PET-MAD-S 1.6 (machine-learned potential) predicts that Sn₂PdNiO₈ (space group #44) has a conventional cell volume of 261.7 Å³ and a number of formula units Z of 2.

PBEsol gives HgBi2O4 (space group C2/m) a conventional cell volume (Z = 2) of 260.3 Å³.

r2SCAN+rVV10 gives C₁₂H₈N₂O₄Se (space group #15) a conventional cell volume of 1112 Å³ and a number of formula units Z of 4.

BLYP gives wurtzite ZnTe a conventional cell volume (4 atoms) of 130.3 Å³.

r2SCAN gives Cu₂AgPS₄ (space group #121) a conventional cell volume of 294.1 Å³ and a number of atoms in the cell of 16.

r2SCAN predicts that Mn₂Er (space group #63) has a conventional cell volume (Z = 8) of 466.8 Å³.

PBEsol gives Cd₄MgS₃Se₂ (space group #8) a conventional cell volume of 511.0 Å³, a number of atoms in the cell of 20 and a volume per atom of 25.55 Å³.

HSE06 gives Al₂C₃N₆ (space group #167) a conventional cell volume (hexagonal axes) of 704.9 Å³, a number of formula units Z of 6 and a volume per atom of 10.68 Å³.

PBEsol gives Zn2NF (space group I41/amd) a conventional cell volume of 176.1 Å³ and a number of formula units Z of 4.

r2SCAN gives Ba4Y2Cu6O13 (space group Fmmm) a conventional cell volume (Z = 4) of 1408 Å³ and a volume per atom of 14.08 Å³.

r2SCAN gives Cs₂TeO₃ (space group #150) a conventional cell volume (Z = 2) of 319.7 Å³.

PBE predicts that antiperovskite SnCa₃O has a conventional cell volume (Z = 1) of 113.7 Å³.

r2SCAN predicts that LiBaCO₃F (space group #174) has a conventional cell volume (7 atoms) of 91.14 Å³.

MACE-MPA-0 (machine-learned potential) predicts that Sc₂MgGeN₄ (space group #121) has a conventional cell volume of 216.4 Å³ and a number of atoms in the cell of 16.

PBEsol predicts that SnRbCsI₆ (space group #216) has a conventional cell volume (Z = 4) of 1523 Å³.

r2SCAN predicts that Hf2Ag2N (space group P-3m1) has a conventional cell volume of 82.75 Å³ and a number of formula units Z of 1.

r2SCAN gives cubic Sc₂O₃ a conventional cell volume of 960.3 Å³ and a number of atoms in the cell of 80.

MACE-MPA-0 (machine-learned potential) gives HfPbO₃ (space group #62) (remark: doubtful) a conventional cell volume of 284.3 Å³ and a number of formula units Z of 4.

r2SCAN gives CdZnK₂As₂ (space group #115) a conventional cell volume of 156.0 Å³ and a number of formula units Z of 1.

LAK predicts that scheelite-type MoCaO₄ (space group #88) has a conventional cell volume of 315.4 Å³ and a number of formula units Z of 4.

HSE06 predicts that NbLiO₃ (space group #160) has a conventional cell volume (hexagonal axes, 15 atoms) of 184.4 Å³.

LDA gives CuPtZr₆ (space group #200) a conventional cell volume (Z = 1) of 152.0 Å³.

r2SCAN gives Ni₂CsTe₂ (space group #139) a conventional cell volume of 266.3 Å³ and a number of formula units Z of 2.

r2SCAN predicts that SrS₂C₂N₂ (space group #15) has a conventional cell volume (28 atoms) of 538.2 Å³ and a volume per atom of 19.22 Å³.

PET-MAD-S 1.6+D3(BJ) (machine-learned potential) predicts that GeBr₄ (space group #15) has a conventional cell volume of 686.2 Å³ and a number of formula units Z of 4.

PBEsol predicts that Ni₄ScNaSi₂ (space group #187) has a conventional cell volume (Z = 1) of 119.7 Å³.

r2SCAN gives Ba4Pd5PtP6 (space group Immm) a conventional cell volume (Z = 2) of 662.4 Å³ and a volume per atom of 20.70 Å³.

HSE06 predicts that IrMoNbZr (space group #216) has a conventional cell volume of 269.5 Å³ and a number of atoms in the cell of 16.

r2SCAN+rVV10 predicts that Sb₂O₂S (space group #9) has a conventional cell volume (Z = 4) of 458.2 Å³.

PBEsol predicts that NaSi (space group #221) has a conventional cell volume of 39.14 Å³, a number of atoms in the cell of 2 and a volume per atom of 19.57 Å³.

MS2 gives YRbS₂ (space group #164) a conventional cell volume of 110.4 Å³, a number of atoms in the cell of 4 and a volume per atom of 27.61 Å³.

r2SCAN predicts that SnIn₂N₂ (space group #194) has a conventional cell volume (Z = 2) of 174.6 Å³.